Calculated properties

Compound; Symmetry; Method; Result
tetragonal MoCrO₄F; P4/nmm; r2SCAN+U; "mean Bader basin volume (Cr) 7.6 Å³; mean Bader basin volume (Mo) 10.6 Å³; mean Bader basin volume (O) 14.8 Å³; mean Bader basin volume (F) 14.3 Å³"
tetragonal TaHfScO₆; P4₂nm; DFT (r2SCAN); "lowest optical phonon at the zone centre (negative if imaginary) 64.18 cm⁻¹; mean electronic relative permittivity 4.667; long-wavelength refractive index (mean over directions) 2.160; birefringence (extraordinary less ordinary index) 0.119"
orthorhombic CuAsTe₂; Pnma; r2SCAN+rVV10; "quadrupole coupling size (Cu) 3.66 MHz; highest NQR line (Cu) 1.88 MHz"
Au2InSn; Pmmn; DFT (r2SCAN); "states at the Fermi level per eV per atom of its element (Au 5d) 0.072; states at the Fermi level per eV per atom of its element (In 5s) 0.094; states at the Fermi level per eV per atom of its element (In 5p) 0.31; states at the Fermi level per eV per atom of its element (Sn 5s) 0.075; states at the Fermi level per eV per atom of its element (Sn 5p) 0.41"